Calculated properties

1. Ir5WTi4 (P4/mmm): r²SCAN (ρλ)_max (worst transport axis) 11.8 ×10⁻¹⁶ Ω m²
2. In2Pd8Ti (C2/m): r²SCAN (ρλ)_max (worst transport axis) 21.0 ×10⁻¹⁶ Ω m²
3. In4Mg7Ba3 (C2/m): r²SCAN (ρλ)_max (worst transport axis) 37.9 ×10⁻¹⁶ Ω m²
4. Zn6PdMg (C2/m): r²SCAN (ρλ)_max (worst transport axis) 17.0 ×10⁻¹⁶ Ω m²
5. IrNb2Te6 (C2/m): r²SCAN+rVV10 (ρλ)_max (worst transport axis) 78.8 ×10⁻¹⁶ Ω m²
6. Y3Sb2As (P-3m1): r²SCAN+rVV10 (ρλ)_max (worst transport axis) 71.9 ×10⁻¹⁶ Ω m²
7. InMnPd2 (P4/mmm): r²SCAN (ρλ)_max (worst transport axis) 15.1 ×10⁻¹⁶ Ω m²
8. Al2Sc2Ge2C (I4/mmm): r²SCAN (ρλ)_max (worst transport axis) 54.4 ×10⁻¹⁶ Ω m²
9. Zn3IrZr4 (Pmmm): r²SCAN (ρλ)_max (worst transport axis) 23.5 ×10⁻¹⁶ Ω m²
10. NiEu2BaO5 (Immm): r²SCAN+U (ρλ)_max (worst transport axis) 167 ×10⁻¹⁶ Ω m²
11. Bi2Ac3Te (Immm): r²SCAN+rVV10 (ρλ)_max (worst transport axis) 39.1 ×10⁻¹⁶ Ω m²
12. ScMoNi6 (Pmm2): r²SCAN (ρλ)_max (worst transport axis) 17.8 ×10⁻¹⁶ Ω m²
13. AgPd3Ca4 (Pmm2): r²SCAN (ρλ)_max (worst transport axis) 25.9 ×10⁻¹⁶ Ω m²
14. IrTm3 (Pnma): r²SCAN (ρλ)_max (worst transport axis) 31.4 ×10⁻¹⁶ Ω m²
15. RuMn3Cu3CaO12 (R-3): r²SCAN+U (ρλ)_max (worst transport axis) 42.5 ×10⁻¹⁶ Ω m², transport spin polarisation 58 %
16. Rh5CoTa6 (Immm): r²SCAN (ρλ)_max (worst transport axis) 10.2 ×10⁻¹⁶ Ω m², transport spin polarisation 0.0 %
17. Y2MgZn4Al3 (P-4m2): r²SCAN (ρλ)_max (worst transport axis) 16.1 ×10⁻¹⁶ Ω m²
18. NiCoY2C (P4/mmm): r²SCAN (ρλ)_max (worst transport axis) 20.5 ×10⁻¹⁶ Ω m²
19. Al2CrZr6 (P-62m): r²SCAN (ρλ)_max (worst transport axis) 45.4 ×10⁻¹⁶ Ω m²
20. La8Sb3PTe4 (R-3m): r²SCAN+rVV10 (ρλ)_max (worst transport axis) 30.4 ×10⁻¹⁶ Ω m²
21. AlZn2Au4Ca (R-3m): r²SCAN (ρλ)_max (worst transport axis) 17.4 ×10⁻¹⁶ Ω m²
22. NpCdBi2O8 (Cmmm): r²SCAN (ρλ)_max (worst transport axis) 196 ×10⁻¹⁶ Ω m², transport spin polarisation -22 %
23. Y4Zn2GaAl (R-3m): r²SCAN (ρλ)_max (worst transport axis) 23.4 ×10⁻¹⁶ Ω m²
24. Sc5Se4S (I4/m): r²SCAN (ρλ)_max (worst transport axis) 35.4 ×10⁻¹⁶ Ω m²